First-principles data

Sr₇CaMg₂Zn₆ in Fmm2 was studied in r²SCAN, where its calculated band gap equals 0.00 eV.

Within r²SCAN, InBiTa₂O₈ in P1̄ is found to have a lowest optical phonon at the zone centre (negative if imaginary) of 50.83 cm⁻¹.

InAlTeO₆ in P3̄1c was studied in r²SCAN+rVV10, where its density-of-states mass of the electrons equals 0.31 mₑ, its density-of-states mass of the holes equals 22.58 mₑ, its electrons' least distance to the next band, among the states near their edge equals 1.71 eV, its electron mass in the lightest direction equals 0.30 mₑ, its electron mass in the heaviest direction equals 0.33 mₑ and its distance from the electrons' edge to the other spin's equals 0.00 eV.

Cu2BeSiS4 in I-42m was studied in r²SCAN, where its mean static permittivity equals 8.6, its mean polar phonon equals 61 meV and its mean phonon equals 35 meV.